Formula & Functional & Mean electron mass [electron masses] & measured \\
\hline
cubic CdTe & GGA-PBEsol & 0.05 & electron mass = 0.098 m_e (polaron mass, cyclotron resonance) \\